DFT results

LuCoAl (space group Amm2) was studied in DFT (r2SCAN), where its cell volume V equals 401.0 Å³ and its number of formula units Z equals 8.

NaMg2F5 (space group Cmcm) was studied in DFT (r2SCAN), where its cell volume equals 407.7 Å³ and its number of atoms in the cell equals 32.

TaNb3V2C6 (space group C2/m) was studied in DFT (PBEsol), where its unit cell volume (24 atoms) equals 247.3 Å³.

Within rVV10, TiPt3S6Se2 (space group P3m1) is found to have a unit-cell volume of 242.9 Å³ and a number of formula units Z of 1.

Within r2SCAN+U, FeAuO3 (space group C2/m) is found to have a cell volume of 248.8 Å³ and a number of formula units Z of 4.

Within DFT (PBEsol), ScRh2Pt (space group P4/mmm) is found to have a volume of the unit cell of 59.16 Å³ and a number of atoms in the cell of 4.

TlAsO2 (space group Cc) was studied in r2SCAN+rVV10, where its unit-cell volume equals 297.3 Å³, its number of atoms in the cell equals 16 and its volume per atom equals 18.58 Å³.

BiMn2SbO6 (space group Cm) was studied in vdW-DF, where its unit cell volume equals 268.8 Å³ and its number of atoms in the cell equals 20.

CoAl3 (space group Cmcm) was studied in BEEF-vdW, where its conventional cell volume (16 atoms) equals 220.6 Å³.

Within hybrid DFT (HSE06), Ba2Pd2SeS3 (space group Pm) is found to have a unit cell volume of 212.8 Å³, a number of formula units Z of 1 and a volume per atom of 26.60 Å³.

Within DFT-LDA, V5Ge (space group Cmmm) is found to have a unit cell volume (12 atoms) of 152.2 Å³.

Within DFT (PBE), ScTaO4 (space group Cmc2_1) is found to have a unit cell volume of 308.3 Å³ and a number of atoms in the cell of 24.

AgIn2NiBiSb (space group C2) was studied in hybrid DFT (HSE06), where its unit cell volume (12 atoms) equals 263.6 Å³.

CsLa2I5 (space group P4/mbm) was studied in HSE06+D3, where its cell volume V (16 atoms) equals 625.4 Å³ and its volume per atom equals 39.09 Å³.

CaTm2S4 (space group Pnma) was studied in DFT (r2SCAN), where its volume of the unit cell equals 640.6 Å³ and its number of formula units Z equals 4.

CsNbO3 (space group Amm2) was studied in DFT (PBEsol), where its unit cell volume equals 170.1 Å³ and its number of formula units Z equals 2.